Calculated properties

ThCr2Si2-type Co₂LaP₂ (I4/mmm, tetragonal) | SevenNet-l3i5 (machine-learned potential) | volume of the unit cell (Z = 2): 160.1 Å³